V3Mo3Si2 (R32)
functional: r2SCAN
energy above hull: 0.0 meV/atom
cohesive energy: 5.54 eV/atom
states at Fermi level: 0.38 per eV per atom
unenhanced Sommerfeld coefficient: 7.12 mJ/(mol K²)
density: 7.58 g/cm³

rubidium copper manganese telluride (Rb₂Cu₂MnTe₄) (C2/m, #12)
functional: r²SCAN+rVV10
energy above hull: 46 meV/atom
cohesive energy: 3.22 eV/atom
states at Fermi level: 0.32 per eV per atom
unenhanced Sommerfeld coefficient: 6.75 mJ/(mol K²)
density: 5.37 g/cm³
formation energy with spin-orbit coupling: -0.620 eV/atom

manganese iridium gallium boride (Mn₂Ir₅GaB₂) (P4/mbm, #127)
functional: r2SCAN
energy above hull: 0.0 meV/atom
cohesive energy: 6.22 eV/atom
states at Fermi level: 0.23 per eV per atom
unenhanced Sommerfeld coefficient: 5.4 mJ/(mol K²)
density: 15.15 g/cm³
formation energy with spin-orbit coupling: -0.466 eV/atom

As1 Na1 O5 Pd1 (C2/c, #15)
functional: r2SCAN
energy above hull: 39 meV/atom
cohesive energy: 3.93 eV/atom
states at Fermi level: 0.21 per eV per atom
unenhanced Sommerfeld coefficient: 3.84 mJ/(mol K²)
density: 5.00 g/cm³

intermetallic Ca₃Cu₂Zn₉ (Immm, #71)
functional: r2SCAN
energy above hull: 27 meV/atom
cohesive energy: 2.19 eV/atom
states at Fermi level: 0.37 per eV per atom
unenhanced Sommerfeld coefficient: 12.3 mJ/(mol K²)
density: 5.62 g/cm³

strontium bismuth oxide (Sr₅Bi₃O₁₂) (P1̄, #2)
functional: r2SCAN
energy above hull: 8 meV/atom
cohesive energy: 4.64 eV/atom
states at Fermi level: 0.14 per eV per atom
unenhanced Sommerfeld coefficient: 6.8 mJ/(mol K²)
density: 6.75 g/cm³
formation energy with spin-orbit coupling: -2.075 eV/atom

intermetallic ScPt₁₂Sn₃ (P4/mmm, #123)
functional: r2SCAN
energy above hull: 0.0 meV/atom
cohesive energy: 5.70 eV/atom
states at Fermi level: 0.41 per eV per atom
unenhanced Sommerfeld coefficient: 15.4 mJ/(mol K²)
density: 17.61 g/cm³
formation energy with spin-orbit coupling: -0.541 eV/atom

intermetallic ErAuAl (Pnma, #62)
functional: r2SCAN
remark: 4f levels left out
energy above hull: 0.0 meV/atom
states at Fermi level: 0.48 per eV per atom
unenhanced Sommerfeld coefficient: 3.42 mJ/(mol K²)
density: 10.73 g/cm³
formation energy with spin-orbit coupling: -0.894 eV/atom

intermetallic BaMg₉In₂ (I4₁/amd, #141)
functional: r2SCAN
energy above hull: 12 meV/atom
cohesive energy: 2.02 eV/atom
states at Fermi level: 0.45 per eV per atom
unenhanced Sommerfeld coefficient: 12.8 mJ/(mol K²)
density: 3.19 g/cm³

intermetallic Mg₂AuZn₃ (R3̄m, #166)
functional: r2SCAN
energy above hull: 0.0 meV/atom
cohesive energy: 2.18 eV/atom
states at Fermi level: 0.22 per eV per atom
unenhanced Sommerfeld coefficient: 3.12 mJ/(mol K²)
density: 7.39 g/cm³
formation energy with spin-orbit coupling: -0.309 eV/atom

tantalum germanide (Ta₃Ge) (P4₂/n, #86)
functional: r2SCAN
energy above hull: 0.0 meV/atom
cohesive energy: 7.27 eV/atom
states at Fermi level: 0.47 per eV per atom
unenhanced Sommerfeld coefficient: 4.44 mJ/(mol K²)
density: 14.81 g/cm³
formation energy with spin-orbit coupling: -0.341 eV/atom
experiment: Ta3Ge (Fe3P type, I-4): density = 14.83 g/cm³ (X-ray density, X-ray powder diffraction)

Pu5Pb3 (I4/mcm)
functional: r2SCAN
energy above hull: 25 meV/atom
cohesive energy: 3.53 eV/atom
states at Fermi level: 1.11 per eV per atom
unenhanced Sommerfeld coefficient: 20.96 mJ/(mol K²)
density: 12.99 g/cm³
formation energy with spin-orbit coupling: -0.426 eV/atom

intermetallic CaYCu₄ (Imm2, #44)
functional: r2SCAN
energy above hull: 22 meV/atom
cohesive energy: 3.79 eV/atom
states at Fermi level: 0.52 per eV per atom
unenhanced Sommerfeld coefficient: 7.38 mJ/(mol K²)
density: 5.92 g/cm³

intermetallic TiCrRhZn (F4̄3m, #216)
functional: r2SCAN
energy above hull: 37 meV/atom
cohesive energy: 4.23 eV/atom
states at Fermi level: 0.06 per eV per atom
unenhanced Sommerfeld coefficient: 0.52 mJ/(mol K²)
density: 7.91 g/cm³

intermetallic Ca₃MgIr₃ (Cmcm, #63)
functional: r2SCAN
energy above hull: 0.0 meV/atom
cohesive energy: 4.64 eV/atom
states at Fermi level: 0.29 per eV per atom
unenhanced Sommerfeld coefficient: 4.76 mJ/(mol K²)
density: 7.70 g/cm³
formation energy with spin-orbit coupling: -0.443 eV/atom

intermetallic MgPd₃Pt₆ (P2₁/m, #11)
functional: r2SCAN
energy above hull: 41 meV/atom
cohesive energy: 5.06 eV/atom
states at Fermi level: 1.18 per eV per atom
unenhanced Sommerfeld coefficient: 27.8 mJ/(mol K²)
density: 16.61 g/cm³
formation energy with spin-orbit coupling: -0.238 eV/atom